Computed values

MACE-MPA-0 (machine-learned potential) predicts that Ta2Nb2Au (space group C2/m, monoclinic) has a K_0 of 177 GPa.
r²SCAN+rVV10 with HSE06 band edges gives a S-site vacancy in Pt2SnS6 (space group C2/m, monoclinic) (4i site, fractional coordinates 0.33, 0, 0.9, growth regime where this defect forms most readily) (remark: further charges may be stable) an E_f(q = +2, E_F = E_VBM) of 0.97 eV, an E_f(q = +1, E_F = E_VBM) of 1.11 eV, an E_f(q = 0, E_F = E_VBM) of 2.29 eV, an E_f(q = -1, E_F = E_VBM) of 3.94 eV and an E_f(q = -2, E_F = E_VBM) of 5.91 eV.